DFT results

LDA gives SrNiMnZn intermetallic (space group R3m) a unit-cell volume (hexagonal axes) of 231.9 Å³ and a number of atoms in the cell of 12. PBEsol gives tetragonal GeS2 (space group I-42d) a unit-cell volume of 280.2 Å³ and a number of formula units Z of 4. rigid-ion Morse (force field) predicts that K2NiF4-type Ca2SiO4 (space group I4/mmm) has a unit-cell volume (14 atoms) of 154.0 Å³. r2SCAN predicts that Pt4Cu3AgBi8 (space group P-3m1) has a unit-cell volume (16 atoms) of 366.4 Å³. r2SCAN+rVV10 predicts that La3GeTe2 (space group Fddd) has a unit-cell volume (Z = 16) of 3157 Å³. SevenNet-0 (machine-learned potential) predicts that Y4P3Se (space group I4/mmm) has a unit-cell volume of 372.1 Å³, a number of atoms in the cell of 16 and a volume per atom of 23.25 Å³. PBEsol gives sodium nickel oxide (Na4Ni7O16) (space group P-1) a unit-cell volume of 295.9 Å³ and a number of atoms in the cell of 27. PBEsol predicts that barium tin oxide (BaSnO3) (space group R-3) has a unit-cell volume (hexagonal axes) of 479.8 Å³ and a number of atoms in the cell of 30. PBE predicts that barium strontium hafnium oxide (BaSrHf2O6) (space group P4/mmm) has a unit-cell volume (10 atoms) of 145.0 Å³. r2SCAN predicts that palladium lead bromide (PdPbBr6) (space group R-3m) has a unit-cell volume (hexagonal axes) of 839.0 Å³ and a number of atoms in the cell of 24. PET-OMAD-S (machine-learned potential) predicts that ZrVN2 (space group R-3m) has a unit-cell volume (hexagonal axes) of 120.9 Å³ and a number of formula units Z of 3. MACE-MPA-0 (machine-learned potential) predicts that Li2Lu2STe3 (space group C2) has a unit-cell volume of 526.5 Å³ and a number of formula units Z of 2. PBEsol predicts that FrAgSnCl2F4 (space group C2) has a unit-cell volume of 455.9 Å³ and a number of formula units Z of 2. r2SCAN+rVV10 gives C13H11ClO4 (space group P-1) a unit-cell volume of 560.9 Å³, a number of atoms in the cell of 58 and a volume per atom of 9.670 Å³. SevenNet-0 (machine-learned potential) predicts that mercury cadmium tin sulfide (Hg2CdSn2S5) (space group R3m) has a unit-cell volume (hexagonal axes, Z = 3) of 712.3 Å³. LAK gives HfSiC2 (space group P3m1) a unit-cell volume of 106.5 Å³ and a number of formula units Z of 2. PBE predicts that chalcopyrite AgAlSe2 (space group I-42d) has a unit-cell volume of 404.2 Å³, a number of formula units Z of 4 and a volume per atom of 25.26 Å³. optB86b-vdW predicts that OsCoSn4 intermetallic (space group I422) has a unit-cell volume of 228.6 Å³ and a number of formula units Z of 2. r2SCANh gives Al31Ge16BS16 (space group P2) a unit-cell volume of 1374 Å³, a number of atoms in the cell of 64 and a volume per atom of 21.47 Å³. r2SCAN+rVV10 predicts that Zn4TeSe3 (space group R3m) has a unit-cell volume (hexagonal axes, 24 atoms) of 571.4 Å³ and a volume per atom of 23.81 Å³. PBEsol gives MgHf2Au3 (space group P4/mmm) a unit-cell volume (6 atoms) of 109.7 Å³. LDA gives lead magnesium sulfide (PbMgS2) (space group Pmmn) a unit-cell volume of 176.4 Å³ and a number of formula units Z of 2. SevenNet-l3i5 (machine-learned potential) predicts that hafnium platinum nickel silicide (HfPtNi2Si4) (space group Pm) (remark: doubtful: it relaxed to a cell whose proportions differ from the given one's by over 8%) has a unit-cell volume of 114.2 Å³ and a number of formula units Z of 1. PBEsol predicts that strontium calcium arsenide (Sr3Ca5As4) (space group C2) has a unit-cell volume of 680.8 Å³ and a number of formula units Z of 2.